First-principles data

Q: What does r2SCAN give for Sn3InNaGe2 (space group P21212, #18)?
A: The cell volume V is 414.5 Å³ and the number of formula units Z is 2.

Task: estimate the r2SCAN result for Cd3Te2S (space group P3m1, #156).
Answer: unit cell volume (Z = 1) 190.6 Å³

Q: What does r2SCAN give for In3VO4 (space group Imm2)?
A: The cell volume is 296.6 Å³, the number of formula units Z is 2 and the volume per atom is 18.54 Å³.

Q: What does r2SCAN+U give for Fe4MnCaO8 (space group F-43m, #216)?
A: The cell volume V is 654.1 Å³ and the number of atoms in the cell is 56.

Task: estimate the r2SCAN+U result for PtCoLa2O6 (space group R-3, #148).
Answer: unit cell volume (hexagonal axes, 30 atoms) 375.9 Å³

Q: What does PET-OMat-S (machine-learned potential) give for Co3Ir6ScZr2 (space group C2/m, #12)?
A: The unit-cell volume is 353.4 Å³, the number of atoms in the cell is 24 and the volume per atom is 14.72 Å³.

Task: estimate the HSE06+D3 result for WSBr4 (space group P-1, #2).
Answer: unit cell volume (Z = 2) 398.4 Å³

Task: estimate the HSE06 result for ordered Ta0.5Nb0.5C (space group P-6m2, #187).
Answer: volume of the conventional unit cell 51.78 Å³ and number of atoms in the cell 4

Q: What does LAK give for Ba3Zr2S7 (space group P42/mnm)?
A: The volume of the unit cell is 1329 Å³ and the number of atoms in the cell is 48.

Task: estimate the r2SCAN result for Ca4U2O9 (space group Cc).
Answer: volume of the conventional unit cell 888.6 Å³ and number of formula units Z 4

Q: What does PBE give for Ga4As3F3 (space group C2)?
A: The unit cell volume (20 atoms) is 394.9 Å³ and the volume per atom is 19.75 Å³.

Q: What does PBEsol give for GeHfO3 (space group Pm-3m, #221)?
A: The cell volume V (5 atoms) is 67.53 Å³.

Task: estimate the PET-OMat-S (machine-learned potential) result for Al6Cu2CoIr (space group P3m1, #156).
Answer: unit cell volume 148.9 Å³ and number of formula units Z 1

Task: estimate the rigid-ion Morse (force field) result for Zn3MgO4 (space group Pm-3m, #221).
Answer: cell volume 73.36 Å³ and number of formula units Z 1

Task: estimate the PET-MAD-S 1.6+D3(BJ) (machine-learned potential) result for Al2AgKF8 (space group Cmmm, #65).
Answer: unit cell volume (Z = 2) 296.2 Å³

Task: estimate the r2SCAN result for Rh4MoAl5 (space group P4/mmm, #123).
Answer: cell volume V 135.9 Å³ and number of formula units Z 1

Task: estimate the r2SCAN+rVV10 result for PuNpCl5 (space group P21/m, #11).
Answer: volume of the unit cell (14 atoms) 369.5 Å³ and volume per atom 26.39 Å³

Task: estimate the r2SCAN result for ZrO2 (space group I4/mmm, #139).
Answer: unit cell volume (24 atoms) 533.0 Å³

Q: What does PBEsol give for InAgTe2 (space group R-3m, #166)?
A: The volume of the unit cell (hexagonal axes, Z = 3) is 312.5 Å³ and the volume per atom is 26.05 Å³.

Q: What does PBE give for GdTaB3 (space group P21/m)?
A: The cell volume V (10 atoms) is 122.5 Å³.

Q: What does r2SCAN+rVV10 give for C4H10O (space group P1)?
A: The volume of the unit cell is 220.5 Å³, the number of atoms in the cell is 30 and the volume per atom is 7.350 Å³.

Task: estimate the PBEsol result for Ca4GeTe5 (space group I4, #79).
Answer: cell volume 607.5 Å³, number of atoms in the cell 20 and volume per atom 30.38 Å³

Task: estimate the r2SCAN+U result for Ag2Mn2FeP3O12 (space group C2, #5).
Answer: cell volume V 919.2 Å³ and number of atoms in the cell 80

Task: estimate the PBE result for AlInO3 (space group R3c, #161).
Answer: unit cell volume (hexagonal axes, Z = 6) 316.4 Å³

Q: What does GFN1-xTB (tight binding) give for GeSi2N4 (space group Pm, #6)?
A: The volume of the unit cell is 165.1 Å³ and the number of atoms in the cell is 14.

Q: What does r2SCAN+rVV10 give for CdRh2S4 (space group Fd-3m)?
A: The volume of the unit cell is 1050 Å³ and the number of atoms in the cell is 56.

Q: What does r2SCANh give for Nb3ScO6 (space group R-3, #148)?
A: The conventional cell volume (hexagonal axes, Z = 6) is 816.0 Å³.

Task: estimate the PET-MAD-S 1.6 (machine-learned potential) result for Pb5SSe4 (space group C2/m, #12).
Answer: cell volume V 579.8 Å³, number of formula units Z 2 and volume per atom 28.99 Å³

Q: What does r2SCAN+rVV10 give for BeB10C4 (space group C2, #5)?
A: The unit cell volume is 210.9 Å³ and the number of atoms in the cell is 30.

Q: What does HSE06 give for RbSb4O6I (space group P6/mmm, #191)?
A: The unit cell volume is 287.5 Å³ and the number of atoms in the cell is 12.

Q: What does r2SCAN+U give for RbPuC2O6 (space group C2/c, #15)?
A: The unit cell volume (40 atoms) is 581.6 Å³ and the volume per atom is 14.54 Å³.

Task: estimate the r2SCAN result for NiNb4Zr4 (space group I4/mmm, #139).
Answer: cell volume V 346.3 Å³, number of atoms in the cell 18 and volume per atom 19.24 Å³